Computed values

Sr3NaSbO6 in R-3c (at a temperature of 300 K) was studied in DFT (r2SCAN), where its median free path (heat carriers) equals 36 nm, its median speed (heat carriers) equals 3.1 km/s and its median lifetime (heat carriers) equals 9.7 ps.

CoSb2O6 in P-31m (at 300 K) was studied in r²SCAN+U, where its median free path (heat carriers) equals 47 nm, its median speed (heat carriers) equals 3.2 km/s and its median lifetime (heat carriers) equals 13 ps.

Within r²SCAN+U, IrNi2MgO6 in R3 (at a temperature of 300 K) is found to have a median free path (heat carriers) of 62 nm, a median speed (heat carriers) of 3.3 km/s and a median lifetime (heat carriers) of 17 ps.

HfIn2O5 in Pnma (at a temperature of 300 K) was studied in DFT (r2SCAN), where its median free path (heat carriers) equals 16 nm, its median speed (heat carriers) equals 2.6 km/s and its median lifetime (heat carriers) equals 5.9 ps.

Within r²SCAN+rVV10, ordered CdSe0.5S0.5 in P3m1 (at a temperature of 300 K) is found to have a median free path (heat carriers) of 100 nm, a median speed (heat carriers) of 1.6 km/s and a median lifetime (heat carriers) of 64 ps.

Within r²SCAN+rVV10, Ca4MgSe5 in R-3m (at 600 K) is found to have a median free path (heat carriers) of 7.7 nm, a median speed (heat carriers) of 2.5 km/s and a median lifetime (heat carriers) of 3.3 ps.

Within DFT (r2SCAN), MgScCrS4 in Imma (at 300 K) is found to have a median free path (heat carriers) of 140 nm, a median speed (heat carriers) of 3.4 km/s and a median lifetime (heat carriers) of 38 ps.

Within DFT (r2SCAN), SrZn2WN4 in I-42m (at 600 K) is found to have a median free path (heat carriers) of 17 nm, a median speed (heat carriers) of 2.7 km/s and a median lifetime (heat carriers) of 5.7 ps.

Within DFT (r2SCAN), ordered BaHf0.5Ti0.5N2 in P4mm (at a temperature of 300 K) is found to have a median free path (heat carriers) of 23 nm, a median speed (heat carriers) of 2.3 km/s and a median lifetime (heat carriers) of 11 ps.

BaPdS2 in Cmcm (at 300 K) was studied in r²SCAN+rVV10, where its median free path (heat carriers) equals 8.7 nm, its median speed (heat carriers) equals 2.0 km/s and its median lifetime (heat carriers) equals 5.1 ps.

Within r²SCAN+U+rVV10, W3CsCl9 in P-3 (at a temperature of 600 K) is found to have a median free path (heat carriers) of 7.8 nm, a median speed (heat carriers) of 1.4 km/s and a median lifetime (heat carriers) of 5.5 ps.

MgSrBaAs2 in Cmc21 (at a temperature of 300 K) was studied in r²SCAN+rVV10, where its median free path (heat carriers) equals 32 nm, its median speed (heat carriers) equals 2.0 km/s and its median lifetime (heat carriers) equals 13 ps.

Within r²SCAN+U, Ga2NiTeO6 in C2/c (at a temperature of 300 K) is found to have a median free path (heat carriers) of 54 nm, a median speed (heat carriers) of 2.8 km/s and a median lifetime (heat carriers) of 16 ps.

Ca2MnGaO5 in Pnma (at 600 K) was studied in r²SCAN+U, where its median free path (heat carriers) equals 7.5 nm, its median speed (heat carriers) equals 3.4 km/s and its median lifetime (heat carriers) equals 2.2 ps.

Within r²SCAN+rVV10, GaInZnSe4 in I-4 (at a temperature of 600 K) is found to have a median free path (heat carriers) of 38 nm, a median speed (heat carriers) of 1.9 km/s and a median lifetime (heat carriers) of 18 ps.

Within r²SCAN+U+rVV10, MnPbCaCl6 in P-31c (at a temperature of 300 K) is found to have a median free path (heat carriers) of 9.7 nm, a median speed (heat carriers) of 1.6 km/s and a median lifetime (heat carriers) of 5.8 ps.

Li2O in P42/mnm (at a temperature of 300 K) was studied in DFT (r2SCAN), where its median free path (heat carriers) equals 13 nm, its median speed (heat carriers) equals 5.4 km/s and its median lifetime (heat carriers) equals 2.3 ps.

Within DFT (r2SCAN), MgCaGe in Pnma (at a temperature of 600 K) is found to have a median free path (heat carriers) of 12 nm, a median speed (heat carriers) of 3.0 km/s and a median lifetime (heat carriers) of 4.3 ps.

theta-AlF3 (at a temperature of 300 K) was studied in DFT (r2SCAN), where its median free path (heat carriers) equals 7.2 nm, its median speed (heat carriers) equals 3.3 km/s and its median lifetime (heat carriers) equals 2.3 ps.

Ba2ScGaS5 in Cmc21 (at 300 K) was studied in r²SCAN+rVV10, where its median free path (heat carriers) equals 32 nm, its median speed (heat carriers) equals 2.2 km/s and its median lifetime (heat carriers) equals 13 ps.

WMoF6 in R-3 (at 600 K) was studied in r²SCAN+U, where its median free path (heat carriers) equals 8.9 nm, its median speed (heat carriers) equals 2.9 km/s and its median lifetime (heat carriers) equals 2.9 ps.

Within DFT (r2SCAN), PbO2 in Pnma (at 600 K) is found to have a median free path (heat carriers) of 7.5 nm, a median speed (heat carriers) of 2.2 km/s and a median lifetime (heat carriers) of 3.6 ps.

Within r²SCAN+rVV10, AlSiSe in R-3m (at a temperature of 300 K) is found to have a median free path (heat carriers) of 110 nm, a median speed (heat carriers) of 3.0 km/s and a median lifetime (heat carriers) of 37 ps.

Sr2InTaO6 in P21/c (at 600 K) was studied in DFT (r2SCAN), where its median free path (heat carriers) equals 11 nm, its median speed (heat carriers) equals 2.8 km/s and its median lifetime (heat carriers) equals 3.5 ps.